First-principles data

With DFT (r2SCAN), we obtain for TaMnIr2 [I4/mmm, No. 139] an absolute local spin moment on Mn including SOC of 3.87 μB.
Calculations on NiAsP [Pmn21, No. 31] with DFT (r2SCAN) yield a Ni 3d orbital occupancy per atom of 8.7, a centroid of the occupied Ni 3d PDOS (E_F = 0) of -3.20 eV, an As 4s orbital occupancy per atom of 1.7, a centroid of the occupied As 4s PDOS (E_F = 0) of -11.42 eV, an As 4p orbital occupancy per atom of 3.4 and a centroid of the occupied As 4p PDOS (E_F = 0) of -4.08 eV.